Computed values

Compound & Space group & Theory & Result \\
\hline
Ta3C2 & R-3m & r2SCAN meta-GGA & r2SCAN resistivity of a square wire of width 8 nm at room temperature 21.5 μΩ-cm \\
LaZn2Al2 & I4/mmm & r2SCAN meta-GGA & r2SCAN resistivity of a square wire of width 8 nm at room temperature 32.9 μΩ-cm; electronic contribution to the thermal conductivity at room temperature 53 W/(m·K) \\
SrCu2Si2 & I4/mmm & r2SCAN meta-GGA & r2SCAN resistivity of a square wire of width 8 nm at room temperature 18.5 μΩ-cm \\
Li$_{2}$CuP & #194 & r2SCAN meta-GGA & r2SCAN resistivity of a square wire of width 8 nm at room temperature 54.9 μΩ-cm \\
La$_{2}$Cu$_{2}$I & #194 & r2SCAN meta-GGA & r2SCAN resistivity of a square wire of width 8 nm at room temperature 75.9 μΩ-cm \\
RaIr2Si2 & I4/mmm & r2SCAN meta-GGA & r2SCAN resistivity of a square wire of width 8 nm at room temperature 29.5 μΩ-cm \\
Ti$_{3}$B$_{4}$Sb & #187 & r2SCAN meta-GGA & r2SCAN resistivity of a square wire of width 8 nm at room temperature 28.3 μΩ-cm \\
LaAlSn$_{2}$ & #63 & r2SCAN meta-GGA & r2SCAN resistivity of a square wire of width 8 nm at room temperature 26.6 μΩ-cm \\
Ni2CuBe2Si & P-3m1 & r2SCAN meta-GGA & r2SCAN resistivity of a square wire of width 8 nm at room temperature 15.5 μΩ-cm \\
Ba$_{2}$RhH$_{6}$ & #225 & r2SCAN meta-GGA & r2SCAN resistivity of a square wire of width 8 nm at room temperature 46.6 μΩ-cm \\
Ti2GeC MAX phase & P63/mmc & r2SCAN meta-GGA & r2SCAN resistivity of a square wire of width 8 nm at room temperature 27.7 μΩ-cm \\
Sc$_{3}$SnB & #221 & r2SCAN meta-GGA & r2SCAN resistivity of a square wire of width 8 nm at room temperature 134.7 μΩ-cm \\
Ti$_{2}$TcRu & #123 & r2SCAN meta-GGA & r2SCAN resistivity of a square wire of width 8 nm at room temperature 20.7 μΩ-cm \\
Li2MgAu3 & P4/mmm & r2SCAN meta-GGA & r2SCAN resistivity of a square wire of width 8 nm at room temperature 14.1 μΩ-cm \\
WNiP2 & P63/mmc & r2SCAN meta-GGA & r2SCAN resistivity of a square wire of width 8 nm at room temperature 40.5 μΩ-cm \\
Os$_{2}$Be$_{7}$Si$_{2}$B & #160 & r2SCAN meta-GGA & r2SCAN resistivity of a square wire of width 8 nm at room temperature 88.6 μΩ-cm \\
LiNiRhGe & #216 & r2SCAN meta-GGA & r2SCAN resistivity of a square wire of width 8 nm at room temperature 29.4 μΩ-cm \\
CaPt$_{2}$B & #180 & r2SCAN meta-GGA & r2SCAN resistivity of a square wire of width 8 nm at room temperature 41.7 μΩ-cm \\
ZrPd2 & I4/mmm & r2SCAN meta-GGA & r2SCAN resistivity of a square wire of width 8 nm at room temperature 26.4 μΩ-cm \\
CsRb2 & P63/mmc & r2SCAN meta-GGA & r2SCAN resistivity of a square wire of width 8 nm at room temperature 34.2 μΩ-cm \\
Hf2CuSb3 & P-4m2 & r2SCAN meta-GGA & r2SCAN resistivity of a square wire of width 8 nm at room temperature 52.1 μΩ-cm \\
ScWTcOs & #129 & r2SCAN meta-GGA & r2SCAN resistivity of a square wire of width 8 nm at room temperature 29.1 μΩ-cm \\
CaSiH & R-3m & r2SCAN meta-GGA & r2SCAN resistivity of a square wire of width 8 nm at room temperature 114.4 μΩ-cm \\
NiSi & Pmmn & r2SCAN meta-GGA & r2SCAN resistivity of a square wire of width 8 nm at room temperature 15.7 μΩ-cm \\